First-principles data

| Formula | Space group | Functional | Remark | Energy relative to the P42/mmc structure [meV/atom] |
|---|---|---|---|---|
| L10 NiFe | P4/mmm | HISS | doubtful: it includes the strain energy of another functional's geometry | 34.25 |